Simulation summary

Crystal & Space group & Method & V$_{0}$ (MLIP-relaxed structure) [Å³ per atom] & Formation energy ΔE$_{f}$ with structures relaxed and evaluated by a machine-learned interatomic potential [eV atom⁻¹] & Formation energy with respect to competing phases, with relaxations and energies from the same ML interatomic potential [meV atom⁻¹] \\
\hline
NaV$_{2}$F$_{7}$ & I4/mmm, No. 139 & the learned potential PET-OMATPES, at its own relaxed structure and not DFT's & 11.47 & -3.132 & 97 \\
Tl$_{3}$Fe$_{3}$B$_{2}$O$_{9}$ & P321, No. 150 & the learned potential PET-OMATPES, at its own relaxed structure and not DFT's & 13.96 & -1.594 & 66 \\
MnNi3P & P4/nmm & the learned potential PET-OMATPES, at its own relaxed structure and not DFT's & 12.62 & -0.079 & 391 \\
Ca$_{5}$Ir$_{9}$Pb$_{2}$B$_{2}$ & P$\bar{6}$m2, No. 187 & the learned potential PET-MAD, at its own relaxed structure and not DFT's & 17.54 & -0.498 & 76 \\
Hf$_{5}$Au$_{3}$B & P6$_{3}$/mcm, No. 193 & the learned potential PET-MAD, at its own relaxed structure and not DFT's & 18.27 & -0.585 & 6 \\
Tb$_{2}$Os$_{2}$CuSi & C2/m, No. 12 & the learned potential PET-OMat, at its own relaxed structure and not DFT's & 17.41 & -0.419 & 79 \\
AgGdZn2Te4 & I-42m & the learned potential PET-OMATPES, at its own relaxed structure and not DFT's & 32.98 & -0.702 & 134 \\
In3GeSbSe3 & Pm & the learned potential PET-MAD, at its own relaxed structure and not DFT's & 30.67 & -0.450 & 62 \\
CoIrZnGa & F$\bar{4}$3m, No. 216 & the learned potential PET-OMATPES, at its own relaxed structure and not DFT's & 12.78 & -0.277 & 44 \\
Ba$_{5}$Nb$_{2}$Sb$_{2}$O$_{15}$ & P$\bar{3}$m1, No. 164 & the learned potential PET-MAD, at its own relaxed structure and not DFT's & 14.40 & -2.736 & 40 \\
BaIrSb & P213 & the learned potential PET-MAD, at its own relaxed structure and not DFT's & 29.64 & -0.761 & 88 \\
Cd$_{4}$PtO$_{6}$ & C2/m, No. 12 & the learned potential PET-MAD, at its own relaxed structure and not DFT's & 13.51 & -1.053 & 85 \\
IrPt$_{2}$B$_{2}$ & P6$_{3}$/mmc, No. 194 & the learned potential PET-MAD, at its own relaxed structure and not DFT's & 12.11 & -0.209 & 74 \\
CaZnClF3 & R3m & the learned potential PET-MAD, at its own relaxed structure and not DFT's & 14.90 & -3.033 & 97 \\